Simulation summary

a-O$_{0.5714}$In$_{0.1429}$Ga$_{0.1429}$Zn$_{0.1429}$, Ni substitutional on Ga, averaged over sites, Fermi level at the valence band maximum, referenced to fcc Ni and alpha-Ga by DFT (r2SCAN) (remark: the same calculation in HSE06 failed its lab check; a learned potential made the glass) → E$_f$ (q = +1) 3.12 eV, E$_f$ (q = 0) 3.16 eV, E$_f$ (q = -1) 4.38 eV